Calculations on a (001)-oriented surface of Y$_2$IrGe$_2$ (C2/m) with r²SCAN yield a vacuum work function of 3.46 eV. Calculations on a (312)-oriented surface of Na$_5$Pd$_2$Tl$_5$ (C2/m) with r²SCAN yield a vacuum work function of 2.74 eV. Calculations on the (010) surface of La2Cu2Sn (Cmmm) with r²SCAN yield a vacuum work function of 4.25 eV. Calculations on a film with its surfaces parallel to the (001) planes of Y$_3$AlSe$_2$ (ca. 13 Å thick, in the ordered crystal's own setting, outermost Y sites occupied by Sc) with PBEsol yield a vacuum work function of 3.33 eV. Calculations on the (100) surface of La3Pt4Al7 (C2/m) with r2SCAN+rVV10 yield a vacuum work function of 3.18 eV. Calculations on a (011)-oriented surface of Yb$_3$Pd$_2$Ga$_9$ (Immm) (outermost layer YbGa, subsurface Pd) with r²SCAN yield a vacuum work function of 3.46 eV. With r²SCAN, we obtain for a (100)-oriented surface of PrRhGe$_3$ (I4mm) (outermost layer PrRhGe$_3$, subsurface PrRhGe$_3$) a vacuum work function of 4.08 eV. Calculations on the (103) surface of MnFeAl (P4/nmm) with r²SCAN yield a vacuum work function of 4.64 eV. Calculations on a (100)-oriented surface of MgCrPd$_6$ (P4/mmm) (outermost layer MgCrPd$_2$, subsurface 4 Pd) with r²SCAN yield a vacuum work function of 4.46 eV. With r²SCAN, we obtain for a (110)-oriented surface of Co$_8$Pd (I4/mmm) (outermost layer Co$_2$Pd, subsurface 3 Co) a vacuum work function of 4.55 eV. Calculations on the (041) surface of Co7Ni8Ga (Cmmm) with r²SCAN yield a vacuum work function of 4.91 eV. With r²SCAN, we obtain for a (21$\bar{3}$0)-oriented surface of Nb$_3$Se$_4$ (P6$_3$/m) (outermost layer Se, subsurface Nb, Se, a half-occupied layer of Se, Se, Nb and Nb) a vacuum work function of 4.98 eV. Calculations on the (20-1) surface of Sc5Zr4N10 (C2/m) (ending in Sc2Zr2N5 over N) with r²SCAN yield a vacuum work function of 2.83 eV. With r²SCAN, we obtain for a (0001)-oriented surface of WRu$_3$ (P6$_3$/mmc) (outermost layer WRu$_3$, subsurface WRu$_3$) a vacuum work function of 4.67 eV. Calculations on a (001)-oriented surface of Ti$_5$VC$_3$ (C2/m) (outermost layer a half-occupied layer of C, subsurface Ti, Ti$_2$C and V) with r²SCAN yield a vacuum work function of 4.20 eV. Calculations on the (10-11) surface of Ni6ZnAl8 (R-3) (ending in half a plane of Zn over Ni) with r²SCAN yield a vacuum work function of 4.24 eV. Calculations on a (10$\bar{1}$0)-oriented surface of Mg$_2$Ga (R32) (film 6.2 angstroms in thickness) with HSE12 yield a vacuum work function of 3.53 eV. Calculations on a (10$\bar{1}$0)-oriented surface of TiPdAl (P6$_3$/mmc) (outermost layer PdAl, subsurface 2 Ti) with r²SCAN yield a vacuum work function of 4.82 eV. Calculations on a (100)-oriented surface of YFe$_4$As$_2$ (P4$_2$/mnm) (film 7.1 angstroms in thickness) with r²SCAN (remark: doubtful) yield a vacuum work function of 4.48 eV. Calculations on a (11$\bar{2}$2)-oriented surface of Zr$_5$Pb$_3$Sb (P6$_3$/mcm) (outermost layer Pb, subsurface 2 Zr) with r²SCAN yield a vacuum work function of 4.01 eV. Calculations on a (111)-oriented surface of Hf$_3$Ge$_2$ (P4/mbm) with PBEsol yield a vacuum work function of 4.22 eV. Calculations on a (110)-oriented surface of Pd$_2$B (Pnnm) (film 10.4 angstroms in thickness) with PBEsol yield a vacuum work function of 4.51 eV. With r2SCAN+rVV10, we obtain for a (101)-oriented surface of La$_2$Te (I4/mmm) (outermost layer Te, subsurface La) a vacuum work function of 2.96 eV. Calculations on a (103)-oriented surface of PtIr$_2$O$_6$ (P4$_2$/mnm) with r²SCAN yield a vacuum work function of 5.73 eV. With r²SCAN, we obtain for a (001)-oriented surface of Sc$_4$TeS$_2$ (Cmcm) a vacuum work function of 3.36 eV. With r²SCAN, we obtain for a film with its surfaces parallel to the (0001) planes of MgGa$_2$ (thickness ≈ 10 Å, Al substituted for the outermost Ga) a vacuum work function of 4.47 eV. With r²SCAN, we obtain for the (001) surface of CoGa (P21) a vacuum work function of 4.46 eV. Calculations on a (11$\bar{2}$2)-oriented surface of Zr$_6$ON$_2$ (P$\bar{3}$1m) with r²SCAN yield a vacuum work function of 3.12 eV. Calculations on a (102)-oriented surface of chalcopyrite-type CuPN$_2$ with r²SCAN yield a vacuum work function of 5.51 eV. Calculations on a (100)-oriented surface of rocksalt thorium monocarbide (Fm$\bar{3}$m) with PBEsol yield a vacuum work function of 2.93 eV. With r²SCAN, we obtain for a (114)-oriented surface of Cu$_4$Au$_3$Al (Immm) a vacuum work function of 4.91 eV. With r²SCAN, we obtain for the (101) surface of PrOsPO (P4/nmm) (ending in P over OsO) a vacuum work function of 4.32 eV.